Simulation summary

(100)-oriented SnMgAsP surface (I2_12_12_1) by r2SCAN+rVV10 -> E_surf 0.90 J m-2
InMg2SbN4 (Pmn2_1), lithium-for-magnesium substitution by HSE06 hybrid DFT -> (0/−1) thermodynamic transition level above the valence band edge 0.77 eV, (0/−1) thermodynamic transition level below the conduction band edge 1.47 eV